## Ru(0001) (P63/mmc)/ZnSnAs2(110) (I-42d)
r2SCAN+rVV10 with HSE06 band edges results
remark: this method failed a lab check: a barrier's change between two metals on one substrate
n-SBH: 0.02 eV
p-SBH: 0.62 eV

## C14H14O4 in P-1
r2SCAN+rVV10 results
C 2p electron count per atom (filled states): 2.7
occupied C 2p band centre relative to the VBM: -5.48 eV
H 1s electron count per atom (filled states): 0.6
occupied H 1s band centre relative to the VBM: -6.01 eV
O 2p electron count per atom (filled states): 4.5
occupied O 2p band centre relative to the VBM: -5.14 eV

## HfZrO4 in No. 113
r²SCAN results
wavenumber of the lowest-lying optical phonon at the Brillouin zone centre (negative if imaginary): 96.35 1/cm
orientation-averaged phonon thermal conductivity at room temperature: 16.45 W m⁻¹ K⁻¹
300 K lattice thermal conductivity (LTC) transverse to the c axis: 14.82 W m⁻¹ K⁻¹
c-axis phonon thermal conductivity κ_ph at room temperature: 19.70 W m⁻¹ K⁻¹
average lattice thermal conductivity of the isotopically pure crystal at room temperature: 16.57 W m⁻¹ K⁻¹

## tetragonal HfZrPd2Cu2In2 in No. 115
r²SCAN results
⟨V_Bader⟩(Hf): 14.0 Å3
⟨V_Bader⟩(Zr): 14.2 Å3
⟨V_Bader⟩(Pd): 20.2 Å3
⟨V_Bader⟩(Cu): 15.5 Å3
⟨V_Bader⟩(In): 18.1 Å3

## tetragonal Mg2LaAgF8 in No. 139
HSE06+BSE results
remark: doubtful
lowest direct exciton binding energy: 1.669 eV
index of refraction n at a wavelength of 589 nm accounting for electron-hole attraction: 1.592

## cubic SrIrF6 in No. 225
r2SCAN and HSE06 results
position of the strongest infrared absorption band: 563 1/cm
I_IR of the strongest band: 1819 km/mol
total integrated IR intensity: 2137 km/mol
highest longitudinal-optic (LO) polar mode frequency: 644 1/cm

## tetragonal Mn2Co3IrAl2 in No. 115
r²SCAN results
modulus of elasticity in shear: 118 GPa
Young modulus: 296 GPa
Poisson's coefficient ν: 0.26
ρ: 9.20 g/cc
bulk modulus: 202 GPa
A_U: 0.80

## Sr2YGaCr2O7 in Ima2
r2SCAN+U results
first-order pressure coefficient of the electronic gap: -21.9 meV/GPa
computed derivative of the band gap with respect to ln V: 2.37 eV
computed change in the smallest direct energy gap per unit volumetric strain: 2.21 eV
slope of ln(magnetic moment) vs. ln(volume): 0.47
bulk modulus: 108 GPa

## tetragonal BiGaO2S in No. 99
r²SCAN results
energy above hull (E_hull): 73 meV per atom
cohesive energy E_c: 4.09 eV atom⁻¹
ρ: 7.05 g/cc
DFT+SOC formation energy: -1.249 eV atom⁻¹

## Pd4AuIn in C2/m
PET-OMAD-S (machine-learned potential) results
remark: without LO-TO splitting
highest Γ-point phonon frequency: 198 1/cm

## trigonal KYHgCl6 in No. 163
r2SCAN+rVV10 results
energy above hull (E_hull): 42 meV per atom
cohesive energy E_c: 3.53 eV atom⁻¹
ρ: 3.33 g/cc
DFT+SOC formation energy: -1.980 eV atom⁻¹

## tetragonal Ca5As3F in No. 140
r²SCAN results
B_0: 50 GPa

## monoclinic ZrF4·3H2O in No. 14
r2SCAN+rVV10 results
bulk/shear modulus ratio: 2.36
compressional wave velocity: 4.21 km/s
shear wave velocity: 2.19 km/s
mean sound speed: 2.45 km/s
T_D: 349 K
κ_L,min: 1.1 W m⁻¹ K⁻¹

## (110) tetragonal Ca4AuSn3 surface in No. 123, terminated by Ca4AuSn3 over Ca4AuSn3
r²SCAN results
scalar surface stress ½ Tr f (positive if tensile): 1.3 N/m

## tetragonal Rh3CuAl2 in No. 123
r²SCAN results
modulus of elasticity in shear: 103 GPa
Young modulus: 267 GPa
Poisson's coefficient ν: 0.29
ρ: 9.05 g/cc
bulk modulus: 212 GPa
A_U: 0.27

## orthorhombic SrCaZnBi2 in No. 36
HSE06 with spin–orbit coupling results
intrinsic σ/τ along c at room temperature: 3.4 ×10¹⁸ per Ω m s
intrinsic σ/τ along c at 600 K: 4.4 ×10¹⁸ per Ω m s
intrinsic σ/τ along c at 900 K: 5.9 ×10¹⁸ per Ω m s

## LaAlO3/CaTiO3 on CaTiO3(001)
a dielectric-dependent hybrid with spin–orbit coupling results
valence-band edge of LaAlO3 above that of CaTiO3: -0.091 eV
computed band gap of LaAlO3: 5.590 eV
computed band gap of CaTiO3: 3.919 eV

## monoclinic Cs3Er2YS6 in No. 12
r2SCAN+rVV10 results
electron effective mass m_n* (density of states): 1.1 m₀
N_c at room temperature: 3.1e+19 cm⁻³
spacing of the two lowest CBs: 0.60 eV
hole eff. mass: 0.98 m₀
hole density-of-states effective mass: 1.9 m₀
effective density of states for holes at room temperature: 6.6e+19 cm⁻³

## (001) orthorhombic TmFeO3 surface, terminated by O over 2 O and Tm
r2SCAN+U results
remark: 4f levels left out
computed surface band gap: 2.51 eV

## orthorhombic Pd6ZnAl in No. 65
r²SCAN results
B_0: 169 GPa

## CrRh5Pd2 in I4/mmm
r²SCAN results
⟨V_Bader⟩(Cr): 9.4 Å3
⟨V_Bader⟩(Rh): 14.6 Å3
⟨V_Bader⟩(Pd): 14.5 Å3

## hexagonal HfFeSb in No. 189
r²SCAN results
total magnetic moment per atom: 0.0 μB per atom

## RbPm(SeO4)2 in P-3
r²SCAN results
remark: 4f levels left out
energy above hull (E_hull): 0.0 meV per atom
ρ: 3.85 g/cc

## trigonal ZnGeF6 in No. 163
r²SCAN results
phonon contribution to the Helmholtz free energy (T = 50 K): 59 meV per atom
phonon contribution to the Helmholtz free energy (T = 100 K): 57 meV per atom
phonon contribution to the Helmholtz free energy (T = 200 K): 47 meV per atom
phonon contribution to the Helmholtz free energy (T = 298 K): 29 meV per atom
phonon contribution to the Helmholtz free energy (T = 600 K): -64 meV per atom
phonon contribution to the Helmholtz free energy (T = 1000 K): -245 meV per atom

## hexagonal SrRu3Ga2 in No. 191
r²SCAN results
density of states N(E) averaged over approximately E_F ± 0.2 eV: 0.589 states/eV per atom
electron spin polarization in an energy window around E_F: -33.22 %
largest local spin magnetic moment μ_spin: 1.040 Bohr magnetons

## PdGeSeS2 in C2/m, at 300 K
r2SCAN+rVV10 results
phononic part of the thermal conductivity: 13 W m⁻¹ K⁻¹
isotopically pure lattice thermal conductivity: 14 W m⁻¹ K⁻¹
lattice thermal conductivity at a grain size of 100 nm: 7.7 W m⁻¹ K⁻¹
lattice thermal diffusivity α_L: 7.6 mm²/s
isochoric volumetric heat capacity: 1.67 MJ/(m³ K)
mode-heat-capacity-weighted average anharmonic linewidth as a percentage of frequency: 0.66

## (111) tetragonal Cd11In surface in No. 141
r²SCAN results
remark: perhaps lowered by a distortion
specific surface energy: 0.5 J/m^2

## (100) delta′-SrSiO3 surface, terminated by O over O and Si
r²SCAN results
specific surface energy: 0.8 J/m^2

## FePd6Cu5 in Cmmm
r²SCAN results
B_0: 175 GPa

## hexagonal HfZrPt6 in No. 194
r²SCAN results
DOS at the Fermi level: 0.10 per eV per atom

## monoclinic Al2VO5 in No. 15
r2SCANh results
total magnetic moment per atom: 0.0 μB per atom

## orthorhombic FeCoP in No. 62
r²SCAN results
modulus of elasticity in shear: 107 GPa
Young modulus: 270 GPa